Simulation summary

Mg3Co2 (P4132), double counting: fixed, bands: pbesol, kelvin: 600 / PBEsol+DMFT at 600 K with a fixed double counting / magnetic ions' share of the states at the poorer edge of the gap by DMFT, taken as 0 if there is no gap or a wide band sets it 0.00 % / electronic heat capacity coefficient by DMFT 38.0 mJ/(mol K²)
Y2InGa2 (P4/mbm) / r2SCAN / energy above hull 0.0 meV/atom / cohesive energy 4.01 eV/atom / states at Fermi level 0.58 per eV per atom / unenhanced Sommerfeld coefficient 6.80 mJ/(mol K²) / density 6.27 g/cm³
TiIrCo4 (F-43m), -1.2% uniaxial strain along [001] / PBEsol+DMFT / electronic heat capacity coefficient γ 85.80 mJ/(mol K²)
YMoO3 (Pnma) / r2SCAN+U / vibrational entropy (50 K) 7.0 J/(mol K) / vibrational entropy (100 K) 26.0 J/(mol K) / vibrational entropy (200 K) 67.5 J/(mol K) / vibrational entropy (298 K) 103.5 J/(mol K) / vibrational entropy (600 K) 180.0 J/(mol K) / vibrational entropy (1000 K) 241.0 J/(mol K)